Q: What does anisotropic Eliashberg theory in r2SCAN give for hexagonal Ca3ZnAl2Si3 (No. 189) (spin-orbit: if heavy)?
A: The superconducting transition temperature from anisotropic Eliashberg theory in r2SCAN, including any correction for spin-orbit coupling is 1.3 K.

Q: What does r2SCAN with HSE06 band edges give for hydrogen in an interstitial position in orthorhombic Ba2Y(CO3)2F3 (No. 60) (at the defect's most favorable μ limit)?
A: The midgap formation energy is 1.92 eV.